## Mo7Nb in #123
r2SCAN results
resistivity rise at 300 K: 0.38 % per K
resistivity at 77 K: 0.68 μΩ cm
resistivity of 8nm wire along best of three axes at 300 K: 18 μΩ cm
current weighted mean free path at 300 K: 15 nm
Drude lifetime at 300 K: 16 fs
electronic thermal conductivity by Wiedemann Franz at 300 K: 110 W/(m K)

## AgGeSiP3 in Cm, Sb on Ge's site, in the growth that favours it most
r2SCAN with HSE06 band edges results
formation energy with Fermi level in mid gap: 1.45 eV

## CuC2NH2Br(1-10) surface in #2, H termination above H, from the bulk band edges
HSE06 results
surface electron affinity: 3.4 eV

## GaNaP2S6 in #43
r2SCAN results
volume: 24 Å³/atom

## AgAlZr2 in #123
r2SCAN results
remark: metallic, and in good metals electrons carry most of the heat
electronic thermal conductivity by Wiedemann Franz at 300 K: 21 W/(m K)
bulk over shear modulus: 2.78
longitudinal sound speed: 4.87 km/s
transverse sound speed: 2.40 km/s
mean sound speed: 2.69 km/s
Debye temperature: 299 K
minimum lattice thermal conductivity: 0.75 W/(m K)

## As4BeMgSn2 in #82, Sn-site vanadium, crystallographic site 2d, (x, y, z) = (0, 0.5, 0.75)
r2SCAN+rVV10 with HSE06 band edges results
emission width at 300 K (electron capture at charge 0): 0.22 eV

## Ni5(SeO3)4Br2 in P-1
r2SCAN+U results
hole mass (at 8° from b): 2.8 m_e
hole mass (at 18° from the normal to the ab plane): 6.6 m_e
hole mass (at 9° from the normal to the bc plane): 13 m_e

## junction between In0.1875Al0.625Ga0.1875Sb and GaSb on a (001) GaSb substrate
HSE06 with spin–orbit coupling results
electron barrier from the first layer into the second: -0.425 eV
hole barrier from the first layer into the second: -0.210 eV
calculated first layer's gap: 1.224 eV
calculated second layer's gap: 0.589 eV